First-principles data

With LDA, we obtain for Ga6Se5S [P3m1, trigonal] a lowest q = 0 optical phonon frequency ν_opt (minus sign if imaginary) of 17.80 1/cm.
With r²SCAN, we obtain for HgSc(CO3)2 [P-1, triclinic] an energy spacing of the two uppermost valence bands of 0.28 eV.
Calculations on cubic RbBr(110) deposited on cubic K2Se(111) with r2SCAN+rVV10 yield a work of separation W_sep of 0.257 J/m^2, a minimum interfacial distance of 3.24 Å and an interface dipole of 0.324 eV.
Calculations on NbPt4Zn3 [P4/mmm, tetragonal] with r²SCAN yield a Nb 4d partial density of states at the Fermi level per eV per Nb atom of 0.82, a Pt 5d partial density of states at the Fermi level per eV per Pt atom of 0.19 and a Zn 3d partial density of states at the Fermi level per eV per Zn atom of 0.008.
Calculations on RbFeBP2O8(OH) [P21/c] with r2SCAN+U shifted to the HSE06 gap yield a b-axis refractive index at 589 nm of 1.64, a refractive index along the a axis at 589 nm of 1.66 and an index of refraction at 589 nm for light polarized perpendicular to the ab-plane of 1.68.
Calculations on Pd2Cu9Au [P4/mmm, tetragonal] with r²SCAN yield a palladium electric field gradient (V_zz) of -0.05 ×10²¹ V/m², an EFG asymmetry parameter η at the Pd site of 0.00, a Pd quadrupolar coupling constant C_Q (absolute value) of 0.786 MHz and a highest Pd NQR frequency of 0.236 MHz.
Calculations on NbO2F [P212121] with r²SCAN yield an energy spacing of the two uppermost valence bands of 0.00 eV.
Calculations on C12H8AuN5O3 [C2, monoclinic] with r2SCAN+D3(BJ) (remark: doubtful) yield a hole effective mass (harmonic mean over directions) of 2.171 mₑ.
With r2SCAN+rVV10, we obtain for the Ca2N/1L phosphorene contact (remark: the sheet didn't stay whole) a work of separation without relaxation of 1.92 J/m^2, an interlayer spacing at the contact of 2.64 Å, a work function Φ of the contact of 3.59 eV and a vacuum level with the sheet relative to that without it of 0.683 eV.
Calculations on Mn7Ni17Sn8 [Fm-3m, cubic] with r²SCAN yield a formation enthalpy of -0.2 eV atom⁻¹.
With r2SCAN with HSE06 band edges, we obtain for molybdenum on the vanadium site in AlV3O9 [C2/c, monoclinic] (Wyck. 8f, x/a = 0.12, y/b = 0.1, z/c = 0.18) a free-to-bound emission linewidth at 300 K (hole capture in charge state 0) of 0.53 eV.
Calculations on Ag(111) on SrO(001) (rock salt structure) with r2SCAN+rVV10 yield a metal–substrate distance of 2.87 Å.
With WC, we obtain for Ti3MoGa2 [P4/mmm, tetragonal] (remark: doubtful: it includes the strain energy of another functional's geometry) a formation enthalpy of -0.4 eV atom⁻¹.
With r2SCAN+U+rVV10, we obtain for K2Mo2O5(C2O4)2·2H2O [P2_1/c, monoclinic] (remark: without LO-TO splitting) a highest-frequency Γ mode without LO–TO splitting of 3435 1/cm.
With r2SCAN+U, we obtain for RbCoCr2O8 [P-1, triclinic] a Co quadrupolar coupling constant C_Q (absolute value) of 18.8 MHz, a highest Co NQR frequency of 3.85 MHz, a chromium electric field gradient (V_zz) of 1.55 ×10²¹ V/m², an EFG asymmetry parameter η at the Cr site of 0.97, a Cr quadrupolar coupling constant C_Q (absolute value) of 5.62 MHz and a highest Cr NQR frequency of 3.22 MHz.
Calculations on ordered CsBa0.25Sr0.75Bi [I-42m, tetragonal] with HSE yield a lowest q = 0 optical phonon frequency ν_opt (minus sign if imaginary) of 23.95 1/cm.
Calculations on Rb2Pb2Ge2O7 [P-3m1, trigonal] with r2SCAN shifted to the HSE06 gap yield a static index of refraction (electronic only) of 1.87, an electronic contribution to the dielectric constant of 3.50, an index of refraction at 589 nm of 1.92, a birefringence Δn at long wavelengths of 0.036, a birefringence (λ = 589 nm) of 0.049 and a ν_d of 23.
Calculations on Sr2Hf3O8 [C2/m, monoclinic] with GGA-PBEsol yield an average electron effective mass of 1.22 mₑ.
Calculations on ZnS/ZnSSe (Se fraction 0.3125) on a (001) ZnS0.6875Se0.3125 substrate with HSE06 + SOC yield an electron barrier from ZnS into ZnS0.6875Se0.3125 of -0.056 eV, a hole barrier from ZnS into ZnS0.6875Se0.3125 of -0.273 eV, a computed E_g(ZnS) of 3.256 eV and a computed E_g(ZnS0.6875Se0.3125) of 2.927 eV.
Calculations on the amorphous Sr0.6P0.4O1.6/GaN insulator-semiconductor interface with r2SCAN with hybrid band edges (remark: a learned potential made the glass) yield a hole barrier from GaN into Sr0.6P0.4O1.6 of 1.36 eV.
With r²SCAN, we obtain for FeRu2Ir [Pnma, orthorhombic] a Fe 3d partial density of states at the Fermi level per eV per Fe atom of 0.66, a Ru 4d partial density of states at the Fermi level per eV per Ru atom of 0.91 and an Ir 5d partial density of states at the Fermi level per eV per Ir atom of 0.76.
With LDA, we obtain for ordered BaMgAuSi1.5Ge0.5 [C2, monoclinic] (remark: doubtful: it includes the strain energy of another functional's geometry) an excess enthalpy over a mechanical mixture of I-4m2 BaMgAuSi2 and I-4m2 BaMgAuGe2 of -1.148 meV atom⁻¹.
With r2SCAN + SOC, we obtain for holes in Ru3Al2Si3 [P-1] (remark: The undoped crystal's own electrons and holes change the coefficient by 10 μV/K or more up to 10¹⁸ per cm³ at 300 K, up to 10¹⁹ at 600 K and up to 10²⁰ at 900 K, and the second set's often at heavier doping and lower temperature too. Those values hang on the gap, and on giving electrons and holes the same relaxation time. HSE06 gives these bands a gap of 0.60 eV) a 300 K Seebeck coefficient when doped to 1e+18 carriers per cubic centimeter of 294 uV/K, a 300 K Seebeck coefficient when doped to 1e+19 carriers per cubic centimeter of 143 uV/K, a 300 K Seebeck coefficient when doped to 1e+20 carriers per cubic centimeter of 78 uV/K and a 300 K Seebeck coefficient when doped to 1e+21 carriers per cubic centimeter of 30 uV/K.
Calculations on CoFeRhO4 [P4122] with HSE yield a computed bandgap of 2.6 eV.
Calculations on La2AuZnGe2 [Pmm2, orthorhombic] with r²SCAN yield a total magnetic moment per atom of 0.0 Bohr magnetons per atom.
Calculations on a (001)-oriented surface of TiMnSb [P4/nmm, tetragonal] (d_slab = 18.1 Å) with GAM yield a DOS near E_F (about ±0.2 eV) of 0.566 states/eV per atom.
Calculations on Tl2AgCuBr5 [Cmc2_1, orthorhombic] with r2SCAN+U+rVV10 yield a Drude plasma energy ħΩ_p of 1.32 eV, a root-mean-square Fermi velocity of 1.87 ×10⁵ m/s, a resistivity–mean free path product (ρλ) of 57.2 ×10⁻¹⁶ Ω m², a minimum unscreened plasma frequency of 0.48 eV, a plasma frequency along the direction where it is highest of 1.67 eV and a best-axis ρλ of 38.1 ×10⁻¹⁶ Ω m².
Calculations on Sc3Ni8Sb [R3m, rhombohedral] with r²SCAN yield a total magnetic moment per atom of 0.0 Bohr magnetons per atom.
With r²SCAN, we obtain for the (110) surface of Mg3Rh5B2 [P4/mbm] a surface energy σ of 1.7 J/m^2.
Calculations on Mn2Fe3Co2Ni3 [P4/mmm] with PET-OMat-S (machine-learned potential) yield a bulk modulus K of 120 GPa.
Calculations on NbCrP [P-62m, hexagonal] with r²SCAN yield a nearest-neighbour bond length d(Cr–P) of 2.35 Å and a nearest-neighbour bond length d(Nb–P) of 2.60 Å.
With r²SCAN, we obtain for NiCu2 [Cm, monoclinic] a Ni 3d partial density of states at the Fermi level per eV per Ni atom of 1.02 and a Cu 3d partial density of states at the Fermi level per eV per Cu atom of 0.10.